compound  symmetry  case  theory  remark  result
CrLaAsO  P4/nmm  -  r2SCAN+SOC  -  orbital magnetic moment of chromium with spins along c -0.014 Bohr magnetons
intermetallic Hf2Ni2Zn  P4/mbm  -  r2SCAN  metallic, and in good metals electrons carry most of the heat  ratio of bulk modulus to shear modulus 2.83; longitudinal speed of sound 4.40 km/s; transverse sound velocity 2.16 km/s; mean sound velocity vm 2.42 km/s; ΘD 289 K; minimum lattice thermal conductivity 0.78 W/mK
HgTiTeO6  P-31c  -  r2SCAN  -  energy above the convex hull 3 meV/atom; E_coh 4.37 eV/atom; crystallographic density Dx 6.84 g/cm^3; spin-orbit-corrected formation energy per atom -1.642 eV/atom
intermetallic SrMg2Pd  R3m  -  WC  doubtful: it includes the strain energy of another functional's geometry  formation energy -0.35 eV/atom
CuGeAsTe  R3m  -  r2SCAN  -  electron–phonon mass-enhancement parameter λ 0.27; partial λ of the lowest three phonon branches relative to λ_tot 42 %; superconducting transition temperature 0.00 K; superconducting critical temperature Tc (anisotropic calculation) 0.00 K; electronic heat capacity coefficient renormalised by electron-phonon coupling 2.8 mJ/(K² mol of formula units); density of states at the Fermi level for both spins 0.24 per eV per atom
RbNaPtH6 (rubidium sodium platinum hydride)  P312  -  r2SCAN  -  CBM effective mass 0.97 m_0
cubic InP(100) grown on cubic CuBr(100), fit 2  -  -  r2SCAN+rVV10  -  minimum distance across the interface 2.16 Å
AuY4PTe2  P2/m  -  r2SCAN+rVV10  -  average Bader volume per Y atom 16.2 Å^3; average Bader volume per Au atom 36.4 Å^3; average Bader volume per P atom 32.1 Å^3; average Bader volume per Te atom 39.9 Å^3
PaRbGeO5  C2/c  -  HSE06  -  theoretical minimum direct band gap 5.22 eV; theoretical band gap with SOC 4.87 eV; theoretical Eg^dir (with SOC) 4.87 eV
CuGePSe  R3m  -  r2SCAN  -  solar-weighted absorptance of an optically thick sample 66 %; luminous transmittance of a 10 nm thick film 47 %; energy width ΔE of the hyperbolic window 0.00 eV; avg. Im ε_inter for λ from 800 to 2500 nm 7.5
ZrAl4GeS10  Amm2  (100)-plane biaxial strain: -1%  r2SCAN  -  volume 20.4 Å^3/atom
intermetallic Hf5ZrZn6  Immm  -  r2SCAN  -  Vzz(Zr) 0.27 ×10²¹ V/m²; (Vxx − Vyy)/Vzz at the Zr site 0.09; Zr NQCC (absolute value) 1.14 MHz; highest Zr NQR frequency 0.340 MHz
Cu2In2Hf3Se8 (copper indium hafnium selenide)  C2/m  -  r2SCAN+SOC  -  valence-band spin splitting Δv 0.00 meV; coefficient α of the SOC-induced valence-band spin splitting 0.00 eV Å; spin splitting of the conduction band 0.00 meV; spin-splitting strength α in the conduction band 0.00 eV Å
C3H3N7O3  P-1  -  r2SCAN+rVV10  -  11 component of the elastic stiffness tensor in Voigt notation 47.2 GPa; 12 component of the elastic stiffness tensor in Voigt notation 5.9 GPa; 13 component of the elastic stiffness tensor in Voigt notation 12.5 GPa; 22 component of the elastic stiffness tensor in Voigt notation 24.1 GPa; 23 component of the elastic stiffness tensor in Voigt notation 6.0 GPa; 33 component of the elastic stiffness tensor in Voigt notation 38.3 GPa
LaAuGe2 (lanthanum gold germanide)  Cmcm  -  r2SCAN  -  lightness (L*) 78; CIELAB a* 0.00; b* 4; CIE 1976 a,b chroma 4
TiAl(101) on a BaO-terminated BaZrO3(001) substrate  -  -  r2SCAN+rVV10 with HSE06 band edges  -  electron barrier height 1.26 eV